r2SCAN+rVV10 run on Mg5InBi4 in C2/m finished: absorption of a small sphere in water (400 to 700 nm) = 10 μm²/μm³, absorption of a small sphere in water (700 to 1350 nm) = 2.6 μm²/μm³